According to PBEsol, ReOs3B4 (P-6m2) has a cell volume V of 82.08 Å³ and a number of formula units Z of 1.
At the r2SCAN level, GdInO3 (R-3c) shows a unit cell volume (hexagonal axes) of 402.1 Å³ and a number of atoms in the cell of 30.